Calculated properties

* Mg2BN2Br (C2/c): HSE06 ΔH<sub>f</sub> -1.2 eV/atom
* Li-Mg-Rh-Zn compound LiMgRh<sub>2</sub>Zn<sub>2</sub> (P1): r²SCAN+SOC (remark: doubtful: it includes the strain energy of another functional's geometry) ΔH<sub>f</sub> -0.4 eV/atom